r2SCAN+rVV10 gives Na2Th2Ir5Si5 (P4/nmm) a volumetric mass density of 10.08 g/cm³, a formation energy with respect to competing phases of 13 meV atom⁻¹, a cohesive energy of 6.43 eV/atom and an electronic DOS g(E_F) of 0.41 per eV per atom.
r2SCAN meta-GGA predicts that FeHf₂ZrN₅ (C2/m) has a volumetric mass density of 8.35 g/cm³, a formation energy with respect to competing phases of 29 meV atom⁻¹ and a cohesive energy of 6.67 eV/atom.
r2SCAN meta-GGA gives LiYAg₂Sb₂ (P-3m1) a volumetric mass density of 6.92 g/cm³, a formation energy with respect to competing phases of 24 meV atom⁻¹, a cohesive energy of 3.37 eV/atom and an electronic DOS g(E_F) of 0.02 per eV per atom.
r2SCAN meta-GGA gives KIr₂As₂ (I4/mmm) a volumetric mass density of 8.80 g/cm³, a formation energy with respect to competing phases of -93 meV atom⁻¹, a cohesive energy of 4.70 eV/atom and an electronic DOS g(E_F) of 0.25 per eV per atom.
r2SCAN meta-GGA gives Ag₂Au₃Zn₂ (Immm) a volumetric mass density of 13.3 g/cm³.
DFT (PBEsol) predicts that Sc2Ni2Sn (P4/mbm) has a volumetric mass density of 6.59 g/cm³, a formation energy with respect to competing phases of -1 meV atom⁻¹ and an electronic DOS g(E_F) of 0.73 per eV per atom.
r2SCAN meta-GGA gives SrTeO₄ (I4₁/a) a volumetric mass density of 5.20 g/cm³, a formation energy with respect to competing phases of 48 meV atom⁻¹ and a cohesive energy of 4.49 eV/atom.
r2SCAN meta-GGA gives NiRu₅ (Amm2) a volumetric mass density of 11.95 g/cm³, a formation energy with respect to competing phases of 62 meV atom⁻¹, a cohesive energy of 5.95 eV/atom and an electronic DOS g(E_F) of 0.85 per eV per atom.
r2SCAN meta-GGA gives BaCaZnMg (F-43m) a volumetric mass density of 3.389 g/cm³, a ⟨d_NN⟩ of 3.490 Å, a unit-cell edge length a of 8.059 Å and an average Mg-site bond length (8 nearest neighbors) of 3.490 Å.
r2SCAN meta-GGA predicts that SnAs₄O₁₂ (Pbcn) has a volumetric mass density of 4.38 g/cm³, a formation energy with respect to competing phases of 40 meV atom⁻¹ and a cohesive energy of 4.19 eV/atom.
r2SCAN meta-GGA predicts that Sr₁₅Ca (P4/mmm) has a volumetric mass density of 2.50 g/cm³.
In experiments on Ba2HgS3 (Pnma), the density is 5.59 g/cm³ (measured density). r2SCAN meta-GGA gives Ba2HgS3 (Pnma) a volumetric mass density of 5.55 g/cm³, a formation energy with respect to competing phases of 5 meV atom⁻¹ and a cohesive energy of 3.95 eV/atom.